Computed values

r²SCAN+rVV10 gives AuPS2 (Pm) an isochoric heat capacity (50 K) of 28.4 J/(mol K), an isochoric heat capacity (100 K) of 50.0 J/(mol K), an isochoric heat capacity (200 K) of 75.2 J/(mol K), an isochoric heat capacity (298 K) of 86.4 J/(mol K), an isochoric heat capacity (600 K) of 96.0 J/(mol K) and an isochoric heat capacity (1000 K) of 98.4 J/(mol K).
r²SCAN+U predicts that Be3Mn4Si3O12Se (P-43n) has an isochoric heat capacity (50 K) of 53 J/(mol K), an isochoric heat capacity (100 K) of 150 J/(mol K), an isochoric heat capacity (200 K) of 285 J/(mol K), an isochoric heat capacity (298 K) of 375 J/(mol K), an isochoric heat capacity (600 K) of 501 J/(mol K) and an isochoric heat capacity (1000 K) of 545 J/(mol K).